Formula, Symmetry, Case, Functional, Remark, Result
PtIrNiHf, "Pmmm, no. 47", -, r2SCAN, -, average net Bader charge per Hf atom 1.87 e; average net Bader charge per Ni atom 0.00 e; average net Bader charge per Ir atom -0.90 e; average net Bader charge per Pt atom -0.96 e
InSbP4O14, "Pna21, no. 33", -, HSE06, -, theoretical smallest valence-to-conduction band separation at the same k-point 5.32 eV; theoretical band gap including spin-orbit coupling 5.32 eV; theoretical spin-orbit-corrected direct band-gap energy 5.32 eV
Pd4Sr2Sb3, "Cmce, no. 64", -, r2SCAN, -, "plasma energy 3.14 eV; square root of the mean-square Fermi velocity 4.82 ×10⁵ m/s; bulk resistivity × electron mean free path 26.9 ×10⁻¹⁶ Ω m²; ħω_p,min 3.07 eV; maximum plasma energy ħω_p 3.27 eV; electrical resistivity times electron mean free path (ρ·λ) for transport along the best axis 25.2 ×10⁻¹⁶ Ω m²"
LiAlTe2, I-42d, "Al vacancy, in the growth that favours it most", r2SCAN+rVV10 with HSE06 band edges, -, formation energy ΔEf with the Fermi level at the center of the bandgap 1.72 eV
GdLu3S6, P21/m, at 300 K, r2SCAN, -, 100 × F_cubic/F_harmonic at classical thermal displacements 16; percentage of the inverse lifetime of heat-carrying phonons due to four-phonon collisions 5; percentage contribution of tunneling to thermal conductivity 6
V3MnO9, "C2/c, no. 15", -, r2SCAN+U, -, average volume per atom 15 A^3/atom
ZnAg2GeTe4, "I-4, no. 82", -, r2SCAN+rVV10, -, convex hull distance ΔE_hull 0.0 meV per atom; cohesive energy Ec 2.94 eV per atom; volumetric mass density 5.99 g/cm³; heat of formation with spin-orbit effects included -0.177 eV per atom
CuCoTa10, "C2/m, no. 12", -, PBEsol+SOC, -, net magnetic moment μ 0.0 Bohr magnetons per atom
RuY2Si, "P21/m, no. 11", -, r2SCAN, -, ε1 at 633 nm -3.9; imaginary part of the dielectric constant at a wavelength of 633 nm 16
Zn5Se4S, R3m, "interstitial S, in the growth that favours it most", r2SCAN with HSE06 band edges, -, formation energy ΔEf with the Fermi level at the center of the bandgap 1.98 eV
Al3PAs2, "P63mc, no. 186", "Ge_{As} (site 1 of 2), 1 in 16", HSE06, -, theoretical widest gap in the density of states around EF 1.734 eV; theoretical occupied-unoccupied gap 0.000 eV
Ga4Sb3As, "P-43m, no. 215", Vac_{As}, r2SCAN+rVV10 with HSE06 band edges, further charges may be stable, (+/−) defect level above the top of the valence band 0.21 eV; (+/−) defect level below the bottom of the conduction band 0.26 eV
CuPt4La2Ge3, "P-4m2, no. 115", -, r2SCAN, -, ⟨ε2^inter⟩ (800–2500 nm) 30
stannite GaZn2CuS4, -, Vac_{Zn}, r2SCAN with HSE06 band edges, further charges may be stable, number of unpaired electrons in the -1 charge state 1; number of unpaired electrons in the -2 charge state 0.00
Hg0.4375Mg0.5625Se/ZnTe heterojunction on ZnTe(001), -, -, HSE06+SOC, -, Ec(ZnTe) - Ec(Hg0.4375Mg0.5625Se) 1.349 eV; Ev(Hg0.4375Mg0.5625Se) - Ev(ZnTe) -0.898 eV; theoretical Eg(Hg0.4375Mg0.5625Se) 1.538 eV; theoretical Eg(ZnTe) 1.989 eV
PdAuAl4, P4/mmm, "(101) surface, 10.3 Å film", r2SCAN, -, average nearest-neighbor distance ⟨dNN⟩ 2.515 Å; film thickness (nucleus to nucleus) 7.973 Å; minimum atomic pair distance r_min 2.485 Å
CuDy3GeSe7, "P63, no. 173", Vac_{Ge}, r2SCAN with HSE06 band edges, further charges may be stable, "ZPL (e⁻ capture at q = +1) 1.14 eV; relaxation energy for electron capture in charge state +1 0.44 eV; mean phonon energy of the q → q − 1 electron-capture transition with q = +1 15 meV; Huang–Rhys factor S (lower bound, electron capture, q = +1) 29.7; classical electron capture barrier for charge state +1 0.28 eV; PL band maximum ħω_max for radiative capture of a CBM electron in charge state +1 0.70 eV"
Ti5Ba4KO14F, "P4/mmm, no. 123", -, r2SCAN, -, energy offset between the first and second valence bands 0.01 eV
Al2ScC2, "P-3m1, no. 164", -, PBEsol, -, volumetric mass density 3.56 g/cm³; energy above the convex hull of competing phases 56 meV per atom; density of states at the Fermi level 0.21 per eV per atom
RuCuCa2O6, "C2, no. 5", 99Ru Mössbauer spectrum, r2SCAN, -, Ru isomer shift δ (vs. Ru metal) 0.14 mm/s; Ru quadrupole coupling constant 0.21 mm/s; electric field gradient Vzz at Ru 2.73 ×10²¹ V/m²; ηQ(Ru) 0.16
CaAs2P, "P-1, no. 2", -, r2SCAN, -, single-crystal elastic constant C45 -4.3 GPa; single-crystal elastic constant C46 -3.7 GPa; single-crystal elastic constant C56 10.7 GPa
SnLa6Ge, "P4/mmm, no. 123", -, r2SCAN, -, absorptive part of the interband relative permittivity at 3 eV 13; absorptive part of the interband relative permittivity at 5 eV 6.8
CrHo2O6, "C2/c, no. 15", -, r2SCAN, 4f moments left out, net magnetic moment μ 0.0 Bohr magnetons per atom
Mg5SeS4, I4/mmm, -, r2SCAN, -, position of the strongest infrared absorption band 212 cm⁻¹; maximum IR mode intensity 3051 km/mol; total intensity of the IR-active modes 5468 km/mol; highest longitudinal-optic (LO) polar mode frequency 406 cm⁻¹